orthorhombic gadolinium antimonide GdSb₂ in Cmce | r2SCAN+rVV10 | unit cell volume: 669.8 Å³ | number of formula units Z: 8
cubic lithium silver oxide LiAgO in F-43m | LDA | unit cell volume (Z = 4): 143.3 Å³
tetragonal scandium chromium germanide ScCr₂Ge₂ in I4/mmm | rMS-RPBEl | unit cell volume: 167.3 Å³ | number of atoms in the cell: 10
orthorhombic yttrium nickel germanide YNiGe₃ in Cmmm | r2SCAN+D3 | unit cell volume (Z = 4): 351.4 Å³ | volume per atom: 17.57 Å³
orthorhombic titanium iridium oxide Ti₂IrO₆ in Pmma | r²SCAN | unit cell volume (36 atoms): 378.0 Å³
orthorhombic manganese osmium silicide Mn₂OsSi in Pmmm | r²SCAN (remark: doubtful) | unit cell volume (Z = 1): 49.41 Å³
rhombohedral WSeS in R3m | vdW-DF-cx | unit cell volume (hexagonal axes): 169.5 Å³ | number of formula units Z: 3
rhombohedral cesium magnesium vanadium oxide CsMgVO₄ in R3 | r2SCAN+rVV10 | unit cell volume (hexagonal axes): 412.0 Å³ | number of atoms in the cell: 21
WN in P63mc | PET-OMAD-S (machine-learned potential) | unit cell volume: 46.02 Å³ | number of formula units Z: 2
triclinic SiO₂ in P1 | TM | unit cell volume (Z = 4): 204.1 Å³
tetragonal CaGeP₂ in I-42d | PET-OMAD-S (machine-learned potential) | unit cell volume (Z = 4): 358.2 Å³
PdAuZn in I4mm | GGA-PBEsol | unit cell volume: 89.18 Å³ | number of atoms in the cell: 6
monoclinic As₃Ga₂AlN₆ in Cm | SevenNet-l3i5+D3(BJ) (machine-learned potential) | unit cell volume (24 atoms): 319.0 Å³
BaIrRhB2 in F222 | r2SCAN+rVV10 | unit cell volume: 347.4 Å³ | number of formula units Z: 4 | volume per atom: 17.37 Å³
ilmenite-type ZnTiO₃ | SevenNet-l3i5 (machine-learned potential) | unit cell volume (hexagonal axes, 30 atoms): 320.7 Å³
beta-InSe | LDA | unit cell volume (8 atoms): 227.5 Å³
monoclinic intermetallic Ca₃Mg₂Sn₄ in C2/m | r²SCAN | unit cell volume: 506.9 Å³ | number of atoms in the cell: 18
tetragonal intermetallic PtPd₂Al in I4/mcm | GGA-PBEsol | unit cell volume (16 atoms): 229.2 Å³
monoclinic ZnSiO₃ in Cm | GGA-PBEsol | unit cell volume: 199.0 Å³ | number of atoms in the cell: 20
EuGaBS4 in Ama2 | r²SCAN | unit cell volume (28 atoms): 588.8 Å³ | volume per atom: 21.03 Å³
CsCl-type MnNi | GGA-PBEsol | unit cell volume: 23.61 Å³ | number of atoms in the cell: 2
Pb3ZnSeTe3 in Amm2 | LDA | unit cell volume (Z = 2): 480.8 Å³ | volume per atom: 30.05 Å³
cubic CaZrF₆ | PBE0 | unit cell volume: 624.0 Å³ | number of formula units Z: 4 | volume per atom: 19.50 Å³
Th2RuGe2 in C2/m | r²SCAN | unit cell volume: 459.8 Å³ | number of atoms in the cell: 20